{"compound": "Hf2TiS6", "space_group": "P-1, #2", "method": "vdW-DF-cx", "cell volume V [Å³]": 183.4, "number of atoms in the cell": 9}
{"compound": "fcc tin", "method": "PET-OMat-S (machine-learned potential)", "cell volume V [Å³]": 112.0, "number of atoms in the cell": 4, "volume per atom [Å³]": 28.00}
{"compound": "PbSiGe2", "space_group": "P3m1, #156", "method": "MACE-MPA-0 (machine-learned potential)", "cell volume V (Z = 3) [Å³]": 318.5}
{"compound": "BaNi2As2", "space_group": "C2/m, #12", "method": "DFT (PBE)", "cell volume V (Z = 2) [Å³]": 205.1}
{"compound": "AlInBr6", "space_group": "C2", "method": "r²SCAN+D3(BJ)", "cell volume V (16 atoms) [Å³]": 467.3}
{"compound": "In4PN2Sb", "space_group": "P-4m2, #115", "method": "hybrid DFT (HSE06)", "cell volume V (Z = 1) [Å³]": 175.1}
{"compound": "Ga5NAs4", "space_group": "R3m, #160", "method": "DFT (PBE)", "cell volume V (hexagonal axes) [Å³]": 640.2, "number of formula units Z": 3}
{"compound": "PbHgO2F2", "space_group": "Fdd2", "method": "DFT (r2SCAN)", "cell volume V (48 atoms) [Å³]": 688.3, "volume per atom [Å³]": 14.34}
{"compound": "AuInSb2", "space_group": "P4mm, #99", "method": "MACE-MPA-0 (machine-learned potential)", "remark": "doubtful: it relaxed to a cell whose proportions differ from the given one's by over 8%", "cell volume V [Å³]": 98.82, "number of formula units Z": 1}
{"compound": "Cs2Se", "space_group": "P42/mnm", "method": "DFT (r2SCAN)", "cell volume V [Å³]": 367.0, "number of formula units Z": 2}
{"compound": "HfTa2Ga2", "space_group": "P4/mbm, #127", "method": "DFT (r2SCAN)", "cell volume V (10 atoms) [Å³]": 172.0, "volume per atom [Å³]": 17.20}
{"compound": "In2PSb", "space_group": "P-4m2", "method": "SevenNet-l3i5 (machine-learned potential)", "cell volume V [Å³]": 125.4, "number of formula units Z": 1}
{"compound": "Cs2SrMnBr6", "space_group": "P-3m1", "method": "hybrid DFT (HSE06)", "cell volume V (Z = 1) [Å³]": 401.0}
{"compound": "NiV2O4", "space_group": "Imma, #74", "method": "DFT (r2SCAN)", "cell volume V [Å³]": 291.5, "number of atoms in the cell": 28}
{"compound": "W2Pt3", "space_group": "I4/mmm, #139", "method": "PET-OMAD-S (machine-learned potential)", "cell volume V [Å³]": 151.0, "number of atoms in the cell": 10}
{"compound": "ZnGa2", "space_group": "Fm-3m, #225", "method": "DFT (PBEsol)", "cell volume V [Å³]": 213.5, "number of atoms in the cell": 12}